Calculated properties

Crystal	Space group	Case	experiment	Functional	Remark	Result
amorphous In62Zn24Al14 oxide	-	-	-	r2SCAN+rVV10	a learned potential made the glass	density 6.231 g/cm³; Young's modulus 108.380 GPa; mean coordination of the cations 5.210; mean bond length 2.086 Å; formation energy -1.939 eV/atom
D019 Ti3Ga	P63/mmc	non-spin-polarized	-	r²SCAN	-	density 5.48 g/cm³; cohesive energy 4.57 eV/atom; states at Fermi level 0.598 per eV per atom
CsSnS3	P-1	-	density 3.78 g/cm³ (triclinic, single crystal, calculated from X-ray cell)	r2SCAN+rVV10	-	density 3.83 g/cm³; cohesive energy 3.57 eV/atom
ZrNb4	C2/m	-	-	r²SCAN	-	density 8.132 g/cm³; mean distance to the nearest neighbour 2.854 Å; lattice constant a 13.96 Å; lattice constant b 4.657 Å; lattice constant c 2.933 Å; β of the conventional cell 97.69 °
non-crystalline Te0.66Ge0.21Sb0.13	-	-	-	r2SCAN+rVV10	a learned potential made the glass	density 5.57 g/cm³
ZrFe15Pt40	P1	-	-	r²SCAN	-	density 17.49 g/cm³; energy above competing phases 83 meV/atom; cohesive energy 5.69 eV/atom; states at Fermi level 0.65 per eV per atom
Pt2ThSe2S2	C2/c	-	-	r2SCAN+rVV10	-	density 9.52 g/cm³; cohesive energy 5.43 eV/atom
amorphous Ta54Y29Zr17 oxide	-	-	-	r2SCAN+rVV10	a learned potential made the glass	density 7.04 g/cm³
non-crystalline zinc indium oxide (In/(Zn+In) = 0.43)	-	-	-	r2SCAN+rVV10	a learned potential made the glass	density 6.249 g/cm³; Young's modulus 101.721 GPa; mean coordination of the cations 4.719; mean bond length 2.070 Å; formation energy -1.642 eV/atom
SbOI3	C2/m	-	-	r2SCAN+D3(BJ)	-	density 5.468 g/cm³; mean distance to the nearest neighbour 2.505 Å; lattice constant a 14.52 Å; lattice constant b 3.924 Å; lattice constant c 12.61 Å; β of the conventional cell 118.7 °
LiCaPaF8	Pmmm	-	-	r²SCAN	-	density 4.69 g/cm³; energy above competing phases 53 meV/atom; cohesive energy 5.45 eV/atom
LaPtAu2	C2/c	-	-	r²SCAN	elastically unstable	density 14 g/cm³
manganese metasilicate clinopyroxene	-	-	density 3.819 g/cm³ (primitive clinopyroxene)	r2SCAN+U	-	density 3.78 g/cm³; energy above competing phases -1 meV/atom
Y4ScPt3	I4/mcm	-	-	r²SCAN	-	density 8.71 g/cm³; energy above competing phases 44 meV/atom; cohesive energy 5.76 eV/atom; states at Fermi level 1.11 per eV per atom
LiSr2Ge3	Fmmm	-	-	r²SCAN	-	density 4.43 g/cm³; energy above competing phases -2 meV/atom; cohesive energy 3.45 eV/atom; states at Fermi level 0.18 per eV per atom
a-Fe0.72Si0.15Zr0.13	-	-	-	r²SCAN	a learned potential made the glass	density 7.03 g/cm³
Cd2MnS3	P63mc	-	-	HSE	not the ground state	density 4.237 g/cm³; mean distance to the nearest neighbour 2.497 Å; lattice constant a 4.124 Å; lattice constant c 20.01 Å; mean distance from the Mn site to its 4 nearest neighbours 2.475 Å
Sr7LaIr4Nb4O24	P1	-	-	r²SCAN	-	density 7.44 g/cm³; energy above competing phases 61 meV/atom; cohesive energy 6.09 eV/atom; states at Fermi level 0.17 per eV per atom
CoAu3	P4/mmm	-	-	r²SCAN	not the ground state	density 16.70 g/cm³; mean distance to the nearest neighbour 2.739 Å; lattice constant a 2.869 Å; lattice constant c 7.850 Å; mean distance from the Co site to its 12 nearest neighbours 2.754 Å
amorphous Si50La30Ta20 oxide	-	-	-	a learned potential	-	density 4.675 g/cm³; number density 67.471 atoms/nm³; mean coordination of the cations 5.296
Pt3Ge5	Pnma	-	-	r²SCAN	-	density 10.88 g/cm³; energy above competing phases 129 meV/atom; cohesive energy 4.81 eV/atom; states at Fermi level 0.35 per eV per atom
MgPb2Sn2Se5	R3m	-	-	r²SCAN	-	density 6.616 g/cm³; mean distance to the nearest neighbour 2.963 Å; lattice constant a 4.223 Å; lattice constant c 52.22 Å; mean distance from the Pb site to its 6 nearest neighbours 3.070 Å
NbGaSi	Fdd2	-	-	r²SCAN	-	density 6.80 g/cm³; energy above competing phases 96 meV/atom; cohesive energy 5.03 eV/atom; states at Fermi level 0.30 per eV per atom
non-crystalline Al0.5Y0.38Zr0.12O1.56	-	-	-	r2SCAN+rVV10	a learned potential made the glass	density 4.32 g/cm³
La2Zn4Al3Ge	P-4m2	-	-	r²SCAN	-	density 5.78 g/cm³
Sc3WN5	P-1	-	-	r²SCAN	-	density 5.99 g/cm³; cohesive energy 6.45 eV/atom
MgSnAsP	I212121	-	-	r2SCAN+rVV10	-	density 3.97 g/cm³; energy above competing phases 3 meV/atom; cohesive energy 3.37 eV/atom
CaCd2P2	P-3m1	-	density 4.87 g/cm³ (CaAl2Si2 type, X-ray density, X-ray diffraction)	r2SCAN+rVV10	-	density 4.91 g/cm³; energy above competing phases -111 meV/atom; cohesive energy 3.11 eV/atom
MnFe6Co2	C2/m	-	-	r²SCAN	-	density 7.97 g/cm³
TbRhCd2	Cmcm	-	-	r2SCAN+rVV10	-	density 9.75 g/cm³; energy above competing phases 4 meV/atom; states at Fermi level 0.55 per eV per atom
CdZn2HgSeTe3	Cm	-	-	r²SCAN	-	density 6.214 g/cm³; mean distance to the nearest neighbour 2.614 Å; lattice constant a 8.787 Å; lattice constant b 8.752 Å; lattice constant c 6.293 Å; β of the conventional cell 90.24 °
Hf2Ni8AgHg	P-4m2	superlattice with 1/1 periodicity	-	r²SCAN	-	density 12.08 g/cm³; mean distance to the nearest neighbour 2.520 Å; lattice constant a 4.797 Å; lattice constant c 6.779 Å; mean distance from Hg to its 16 nearest neighbours 2.852 Å; mean distance from Ag to its 16 nearest neighbours 2.833 Å